[r2SCAN] CuAg₄Au₅ in P4/mmm, tetragonal: real part of the dielectric function at 633 nm = -13, absorptive part ε2 of the complex permittivity for 633 nm light = 3.2
[r2SCAN] MgRh₃(011) surface in Imm2, orthorhombic, top layer Mg, then Rh: WF = 4.33 eV
[r2SCAN] Al₂SiSe in I-42d, tetragonal: enthalpy of formation = -0.37 eV/atom
[HSE06+SOC] MgS₀.₇₅Te₀.₂₅–Cd₀.₂₅Mg₀.₇₅Se heterointerface grown on InP(001): conduction band discontinuity ΔEc (positive if higher in Cd₀.₂₅Mg₀.₇₅Se) = -0.535 eV, valence band discontinuity ΔEv (positive if higher in MgS₀.₇₅Te₀.₂₅) = 0.303 eV, calculated bandgap of MgS₀.₇₅Te₀.₂₅ = 3.087 eV, calculated bandgap of Cd₀.₂₅Mg₀.₇₅Se = 2.855 eV
[r2SCAN] Cu₄Ga₃ in R-3, rhombohedral: enthalpy of formation = -0.02 eV/atom
[r2SCAN] NbPt₅Zn in P4/mmm, tetragonal: calculated E_gap with SO coupling = 0.00 eV
[r2SCAN+rVV10 with HSE06 band edges] Ia-3 Mg3P2(110) on F-43m ZnTe(110): valence band discontinuity ΔEv (positive if higher in Mg₃P₂) = -0.85 eV, conduction band discontinuity ΔEc (positive if higher in Mg₃P₂) = -0.65 eV
[LDA] Al₃As₂Sb in Immm, orthorhombic: electronic density of states near the Fermi level (within about 0.2 eV) = 0.341 states/eV per atom
[r2SCAN+rVV10] RbKGa2Cl8 in R-3: splitting of the top two valence bands = 0.00 eV
[r2SCAN] FeCoIr₃ in R3m, rhombohedral: imaginary part of the interband dielectric function at 0.5 eV = 145, imaginary part of the interband dielectric function at 0.75 eV = 95, imaginary part of the interband dielectric function at 1 eV = 73, imaginary part of the interband dielectric function at 1.25 eV = 58, imaginary part of the interband dielectric function at 1.5 eV = 48, imaginary part of the interband dielectric function at 2 eV = 28
[r2SCAN+rVV10] K₂ReOBr₅ in I4mm, tetragonal: energy above hull (E_hull) = 68 meV/atom, atomisation energy per atom = 3.51 eV/atom, volumetric mass density = 4.40 g cm⁻³, DFT+SOC formation energy = -1.271 eV/atom
[PBEsol] SrInAlTe₄(100) surface in P4/nbm, tetragonal, 4.1-Å-thick slab: surface electron affinity = 3.76 eV
[r2SCAN+U] Mg₁₄NiCrO₁₆ in Pmmm, orthorhombic: volume per atom = 9.4 A^3/atom
[r2SCAN+rVV10] B-terminated TiB₂ (0001) (aluminium diboride type)–Sr (001) interface: work of separation = 3.00 J/m², adhesion energy Wad (capped at twice the metal's surface energy) = 0.84 J/m², Young–Dupré contact angle = 0 deg, film–substrate separation = 2.23 angstrom
[r2SCAN] Pd₆CuAu in P4/mmm, tetragonal: net magnetic moment μ = 0.10 Bohr magnetons per atom
[r2SCAN] BaZnOS in Cmcm (remark: without LO-TO splitting): highest phonon wavenumber at q = 0 (without LO–TO splitting) = 608 cm^-1